DFT results

sodium lithium titanium chloride (Na$_2$LiTiCl$_6$) [#1]; r2SCAN+U; mean atomic volume 22.5 Å^3/atom